ZnSnP2O7 [P-1] was studied in r2SCAN shifted to the HSE06 gap, where its n(589 nm) at 52° from the b axis equals 1.74, its n(589 nm) at 46° from the b axis equals 1.76 and its real part of the refractive index at 589 nm with the electric field 28° off the a axis equals 1.80.